DFT results

HSE06 predicts that C3H2KN5O5 (P21/c) has a theoretical E_gap of 3.07 eV.